We ran r2SCAN+U on Fr2SrV4O12 (space group P4/mmm) and found that its vibrational contribution to the free energy at 50 K is 66 meV atom⁻¹, its vibrational contribution to the free energy at 100 K is 62 meV atom⁻¹, its vibrational contribution to the free energy at 200 K is 47 meV atom⁻¹, its vibrational contribution to the free energy at 298 K is 24 meV atom⁻¹, its vibrational contribution to the free energy at 600 K is -82 meV atom⁻¹ and its vibrational contribution to the free energy at 1000 K is -277 meV atom⁻¹.
When Mg2Pd5As2 (space group P4/mmm) is calculated with r2SCAN, the Drude plasma energy ħΩ_p is 3.95 eV, the rms Fermi velocity ⟨v_F²⟩^(1/2) is 5.70 ×10⁵ m/s, the bulk resistivity × electron mean free path is 19.5 ×10⁻¹⁶ Ω m², the smallest intraband plasma frequency is 3.79 eV, the ωp,max is 4.03 eV and the ρ0λ along the best axis is 18.1 ×10⁻¹⁶ Ω m².
We ran r2SCAN on the Sb 3d core level of YbFe4Sb12 (space group No. 204) (reference: antimony, in space group 166) and found that its core-electron binding energy (CEBE) measured from the Fermi level is 527.63 eV, its chemical shift of the core level is -0.57 eV, its initial-state core-level shift is -0.62 eV and its core-level shift due to final-state effects is 0.05 eV.
When a-SiO2-La2O3 (molar ratio 96.4:3.6) is calculated with r2SCAN (remark: a learned potential made the glass), the low-frequency dielectric constant is 5.316.
We ran r2SCAN+U on a neutral O vacancy in Sr3InCrO6 (space group No. 167) (oxygen-rich environment) and found that its change in total magnetic moment is 0.0 μ_B.
When orthoferrite YbFeO3 is calculated with PBE0, the computed bandgap energy is 4.43 eV. Experiment gives YbFeO3 (Pnma) an optical gap of 2.1 eV (orthorhombic).
We ran r2SCAN on Nb5Rh4Pd (space group No. 123) and found that its shear modulus μ is 80.1 GPa, its modulus of elasticity is 215 GPa, its lateral contraction ratio ν is 0.34, its density is 10.4 g/cm^3, its K is 228 GPa and its A^U is 2.1.
When La2PtZnIn (space group No. 11) is calculated with r2SCAN, the modulus of the indium nuclear quadrupole coupling e²Qq/h is 54.2 MHz and the maximum indium nuclear quadrupole resonance (NQR) frequency is 8.98 MHz.
When Hf2TiO6 (space group No. 136) is calculated with HSE06, the computed bandgap energy is 4.31 eV.
When a (011) slab of Sc2ZrN (space group No. 71) (a half-occupied layer of Zr termination above Sc) is calculated with r2SCAN, the average surface stress (fxx + fyy)/2 (positive in tension) is 1.2 N/m.
We ran r2SCAN+rVV10 on a (001) slab of mixed-valence perovskite CsAuI3 (a half-occupied layer of Cs termination above I) and found that its surface energy is 0.24 J/m².
We ran r2SCAN on Zn5Bi (space group No. 191) and found that its 3d-projected electron count per Zn site in the occupied bands is 10, its barycentre of the filled part of the Zn 3d band referenced to the Fermi energy is -8.02 eV, its 6s-projected electron count per Bi site in the occupied bands is 2.0, its barycentre of the filled part of the Bi 6s band referenced to the Fermi energy is -11.39 eV, its 6p-projected electron count per Bi site in the occupied bands is 3.9 and its barycentre of the filled part of the Bi 6p band referenced to the Fermi energy is -3.50 eV.